Computed values

SrCuF₆ (P1̄) / r2SCAN meta-GGA / per-atom electron population of the occupied Cu(3d) states: 8.6 / band center ε_3d − E_VBM of occupied Cu states: -4.25 eV / per-atom electron population of the occupied F(2p) states: 5.6 / band center ε_2p − E_VBM of occupied F states: -2.14 eV
Hf3ZrAs2P2 (P3m1) / r2SCAN meta-GGA / elastic stiffness C11: 217 GPa / elastic stiffness C12: 94.0 GPa / elastic stiffness C13: 102 GPa / elastic stiffness C33: 253 GPa / elastic stiffness C44: 130 GPa / elastic stiffness C14: 0.2 GPa
AcCuCl4 (I41/a) / r²SCAN+rVV10 / shortest Cu–Cl distance: 2.31 Å / shortest Ac–Cl distance: 2.96 Å
Li8TiO6 (P63cm) / r2SCAN meta-GGA / mean atoms-in-molecules (AIM) charge on Li: 0.88 e / mean atoms-in-molecules (AIM) charge on Ti: 2.17 e / mean atoms-in-molecules (AIM) charge on O: -1.53 e
AgCd₂GaSe₄ (Cm) / r²SCAN+rVV10 / shear modulus G: 14.2 GPa / Young's modulus: 38.9 GPa / Poisson's coefficient ν: 0.37 / D_calc: 5.64 g/cm3 / bulk modulus of elasticity: 50.8 GPa / universal elastic anisotropy (A_U): 0.39 [measured: AgCd2GaSe4 (orthorhombic wurtzite superstructure): density 5.763 g/cm³ (calculated from lattice parameters)]
NaBi3O4Cl2 (Amm2) / r²SCAN shifted to the HSE06 gap+SOC / n (E ∥ a, λ = 589 nm): 2.33 / refractive index for 589 nm light polarised parallel to the b-axis: 2.34 / refractive index along the c axis at 589 nm: 2.16
BiBO₃ (P2₁/c) / r²SCANh / optical permittivity ε_opt: 4.00 / min ω_opt(Γ): 58 cm^-1 / highest Γ-point phonon frequency including LO–TO splitting: 1376 cm^-1
B13N2 (C2/m) / r2SCAN meta-GGA / shortest B–N distance: 1.45 Å / B–B nearest-neighbor distance: 1.70 Å